First-principles data

* orthorhombic RaHgSe<sub>2</sub> (space group Pmc2<sub>1</sub>, #26): r²SCAN+rVV10 conventional cell volume 525.6 Å³, number of atoms in the cell 16, volume per atom 32.85 Å³